{"formula": "BaAgBi", "sg": "P6₃/mmc", "xc": "r2SCAN+rVV10", "volume-normalised absorption cross-section of a small spherical particle in water over 400–700 nm [μm²/μm³]": 15, "volume-normalised absorption cross-section of a small spherical particle in water over 700–1350 nm [μm²/μm³]": 1.7}
{"formula": "La2Ag2Al", "sg": "C2/m", "xc": "DFT (r2SCAN)", "⟨V_Bader⟩(La) [Å³]": 26.4, "⟨V_Bader⟩(Ag) [Å³]": 29.6, "⟨V_Bader⟩(Al) [Å³]": 19.0}
{"formula": "stannous oxide (SnO)", "sg": "P4/ncc", "xc": "r2SCAN+rVV10", "energy barrier for interlayer sliding [meV Å⁻²]": 3.95, "barrier height for layer gliding (at the higher-barrier gap where there are two) [meV Å⁻²]": 3.95}
{"formula": "YAuZn", "sg": "P6̄2m", "xc": "DFT (r2SCAN)", "D(E_F) [per eV per atom]": 0.63}
{"formula": "CoNi8", "sg": "I4/mmm", "xc": "DFT (r2SCAN)", "Im ε_inter at ħω = 0.5 eV": 84, "Im ε_inter at ħω = 0.75 eV": 46, "Im ε_inter at ħω = 1 eV": 30, "Im ε_inter at ħω = 1.25 eV": 31, "Im ε_inter at ħω = 1.5 eV": 27, "Im ε_inter at ħω = 2 eV": 22}
{"formula": "cubic boron nitride", "case": "+2.25% [110]/[001] shear strain", "xc": "DFT (r2SCAN)", "lowest Γ-point phonon frequency excluding acoustic modes (imaginary reported as negative) [cm-1]": 1010}
{"formula": "C2H6N2S", "sg": "P-1", "xc": "r2SCAN+rVV10", "E_f [eV per atom]": -0.21}
{"formula": "Mo₅O₁₂", "sg": "Ia3̄d", "xc": "r2SCAN+U, for its lowest face", "surface energy γ [J/m²]": 0.79, "surface ionization energy [eV]": 6.40}
{"formula": "MgLi₈", "sg": "I4/mmm", "xc": "hybrid DFT (HSE06)", "calculated bandgap energy [eV]": 0.00}
{"formula": "MnP-type PtGe", "sg": "Pnma", "case": "(110) surface, 9.4 Å film", "xc": "r2SCAN+SOC", "remark": "doubtful: it includes the strain energy of another functional's geometry", "surface energy [J/m²]": 1.32}
{"formula": "2H-gallium antimonide", "case": "Sb antisite on the Ga site (SbGa), Δμ at the growth limit of lowest defect ΔH_f", "xc": "r2SCAN+rVV10 with HSE06 band edges", "remark": "further charges may be stable", "defect formation energy E^f for a mid-gap Fermi level [eV]": 1.65}
{"formula": "Rh₃PdSn₄", "sg": "Pm", "xc": "DFT (r2SCAN)", "Im ε_inter at ħω = 3 eV": 12, "Im ε_inter at ħω = 5 eV": 9.9}